Calculated properties

Ga3AlAsP2Sb in Pmm2, no. 25; GFN1-xTB (tight binding); unit cell volume: 189.7 Å³; number of formula units Z: 1
BaIrSiO6 in P312, no. 149; r2SCAN meta-GGA; volume of the unit cell: 125.2 Å³; number of atoms in the cell: 9
YTlS2 in C2/m, no. 12; PET-OMAD-S (machine-learned potential); conventional cell volume (Z = 2): 200.3 Å³
MoRh2Al3 in P4/mmm; DFT-LDA; cell volume: 80.87 Å³; number of formula units Z: 1
LiTlBaCl4 in P2_1/m, no. 11; r2SCAN+rVV10; conventional cell volume (Z = 2): 387.2 Å³
CuTiO3 in Imm2; r2SCAN+U; volume of the unit cell (Z = 8): 405.6 Å³
InGaAl2O6 in R3, no. 146; DFT (PBE); cell volume V (hexagonal axes): 303.4 Å³; number of formula units Z: 3
thallous selenide in P-3m1, no. 164; r2SCAN meta-GGA; conventional cell volume: 99.81 Å³; number of formula units Z: 1
Pb2NiF6 in P42/ncm; r2SCAN+U; unit cell volume (36 atoms): 498.6 Å³; volume per atom: 13.85 Å³
YMgFe2 in P4/nmm, no. 129; r2SCAN meta-GGA; unit cell volume (Z = 2): 156.6 Å³
Cu2Ga2SeS3 in C2, no. 5; HSE06 hybrid DFT; unit-cell volume (16 atoms): 315.2 Å³; volume per atom: 19.70 Å³
AgMg2GaS4 in Pmn21; DFT (PBEsol); conventional cell volume: 348.2 Å³; number of atoms in the cell: 16
Tl2P2S6 in Immm, no. 71; r2SCAN+rVV10; volume of the unit cell (Z = 2): 484.6 Å³
Fe5Co3PtNi in P4mm; r2SCAN meta-GGA; unit cell volume: 119.5 Å³; number of atoms in the cell: 10
PrAuZn in Pnma; r2SCAN+rVV10; unit cell volume: 260.8 Å³; number of atoms in the cell: 12
ScSiS3 in C2/m, no. 12; r2SCAN meta-GGA; unit-cell volume (Z = 4): 445.4 Å³
CsLi2Bi in R-3m, no. 166; r2SCAN+rVV10; cell volume V (hexagonal axes, Z = 3): 401.9 Å³; volume per atom: 33.49 Å³
SrYO2I in I4mm, no. 107; DFT (PBEsol); unit cell volume: 219.1 Å³; number of formula units Z: 2
NaBa2Nb5O15 in P4bm; r2SCAN meta-GGA; cell volume (Z = 2): 631.1 Å³
Ba3Lu2O5I2 in I4/mmm, no. 139; r2SCAN meta-GGA; unit cell volume: 551.3 Å³; number of formula units Z: 2
BaSrAsCl in P4/mmm; BLYP; unit cell volume: 141.3 Å³; number of atoms in the cell: 4; volume per atom: 35.33 Å³
copper dialuminide in Cmcm, no. 63; DFT (PBEsol); unit cell volume: 171.4 Å³; number of atoms in the cell: 12
MnCoCl2Br2 in C2/m; DFT-LDA (remark: not the ground state); volume of the unit cell (12 atoms): 243.9 Å³
NbWCN in Pmm2, no. 25; r2SCAN meta-GGA; unit cell volume (8 atoms): 85.34 Å³
YZnSi in P63/mmc; r2SCAN+rVV10; conventional cell volume: 116.2 Å³; number of atoms in the cell: 6; volume per atom: 19.36 Å³
In5Ga3Bi8 in C2/m, no. 12; DFT (PBEsol); unit cell volume: 900.5 Å³; number of atoms in the cell: 32
InNaO in P4/mmm, no. 123; DFT (PBEsol); conventional cell volume (3 atoms): 49.74 Å³
Cd2Hg3S2Se3 in Cm, no. 8; DFT (PBEsol); unit cell volume: 545.1 Å³; number of formula units Z: 2; volume per atom: 27.25 Å³
TiMo2C3 in R-3m, no. 166; r2SCAN meta-GGA; unit cell volume (hexagonal axes): 181.8 Å³; number of atoms in the cell: 18
tin(II) bromide iodide in Pnma, no. 62; r2SCAN+rVV10; unit cell volume: 410.2 Å³; number of formula units Z: 4; volume per atom: 34.18 Å³
cubic inverse perovskite Ca3GeO; DFT (PBEsol); conventional cell volume (Z = 1): 101.8 Å³; volume per atom: 20.37 Å³
Cs2Mg4In2P3 in I4/mmm, no. 139; r2SCAN+rVV10; unit-cell volume (Z = 2): 644.4 Å³